DFT results

r²SCAN gives Y2GaAlN4 (space group C2/m) a unit cell volume of 187.0 Å³ and a number of formula units Z of 2. PET-OMat-S (machine-learned potential) predicts that Na2ZnGe (space group F-43m) has a unit cell volume (Z = 4) of 317.6 Å³ and a volume per atom of 19.85 Å³.